{"formula": "monoclinic ZnLiBO3", "sg": "Cc", "xc": "hybrid DFT (HSE06)", "computed smallest valence-to-conduction band separation at the same k-point [eV]": 5.98}
{"formula": "rhombohedral WMg3O6", "sg": "R3", "xc": "DFT (r2SCAN)", "computed smallest valence-to-conduction band separation at the same k-point [eV]": 3.91}
{"formula": "orthorhombic KLiWO4·H2O", "sg": "Pbca", "xc": "DFT (r2SCAN)", "computed smallest valence-to-conduction band separation at the same k-point [eV]": 5.77, "computed band gap in the presence of spin-orbit coupling [eV]": 5.70}
{"formula": "trigonal YGd4CaKO5Cl6", "sg": "P3", "xc": "hybrid DFT (HSE06)", "computed smallest valence-to-conduction band separation at the same k-point [eV]": 1.63}